Calculated properties

With HSE, we obtain for the P vacancy (V_P) in ZnSnAsP (I2_12_12_1) a transition level ε(+/0) measured from the VBM of 0.44 eV, a transition level ε(+/0) measured down from the CBM of 0.70 eV, a transition level ε(0/-) measured from the VBM of 0.71 eV and a transition level ε(0/-) measured down from the CBM of 0.43 eV.
With DD-r2SCANH, we obtain for Ca2Mg2SeS3 (Amm2) a calculated band gap of 4.49 eV.
With r2SCAN+rVV10, we obtain for C16H16N2O (P-1) a mean atomic volume of 8.6 Å^3/atom.
With r2SCAN + SOC, we obtain for thallium indium iodide (TlIn4I5) (R-3m) a r²SCAN energy gap with spin-orbit interaction of 1.32 eV.
Calculations on La8NiRh5 intermetallic (I-4) with r²SCAN yield a mean atoms-in-molecules (AIM) charge on La of 1.21 e, a mean atoms-in-molecules (AIM) charge on Ni of -1.38 e and a mean atoms-in-molecules (AIM) charge on Rh of -1.67 e.
Calculations on PtGeSe (Pca21) with r²SCAN yield a conduction-band effective mass along c of 0.15 m₀, a conduction-band effective mass along a of 0.19 m₀ and an electron effective mass along b of 0.25 m₀.
With r²SCAN, we obtain for lutetium copper silicide (Lu3Cu4Si4) (Immm) (remark: metallic, and in good metals electrons carry most of the heat) a bulk-to-shear modulus ratio of 1.36, a longitudinal elastic wave velocity (vl) of 5.33 km/s, a speed of sound (transverse waves) of 3.24 km/s, an average elastic wave velocity vm of 3.58 km/s, a θ_Debye of 425 K and a minimum lattice thermal conductivity of 1.0 W m-1 K-1.
Calculations on lithium zirconium phosphide (Li2ZrP2) (P-3m1) with r²SCAN yield a Bader volume averaged over Li sites of 3.5 Å^3, a Bader volume averaged over Zr sites of 13.6 Å^3 and a Bader volume averaged over P sites of 32.4 Å^3.
Calculations on lanthanum yttrium sulfide (P2_1/m) (T = 600 K) with r²SCAN yield an a-axis lattice thermal conductivity of a single 100 nm grain of 0.70 W m-1 K-1, a grain-interior phonon thermal conductivity parallel to b at 100 nm grain size of 1.3 W m-1 K-1 and a lattice thermal conductivity κL of an individual 100 nm crystallite along the c axis of 0.78 W m-1 K-1.
Calculations on Ru2NbAl (P4/mmm) with r²SCAN yield a 4d orbital population per Ru atom (occupied states) of 7.4, a band center ε_4d − EF of occupied Ru states of -2.98 eV, a 4d orbital population per Nb atom (occupied states) of 4.0, a band center ε_4d − EF of occupied Nb states of -3.67 eV, a 3p orbital population per Al atom (occupied states) of 2.2 and a band center ε_3p − EF of occupied Al states of -3.73 eV.
Calculations on Bi2SiO4(SO4) (I-4) with r2SCAN+rVV10 yield a mean atomic volume of 11.8 Å^3/atom.
Calculations on AuZn5 (P-62m) (at 10 GPa) with r²SCAN yield a ΔV/V0 of -7.136 %.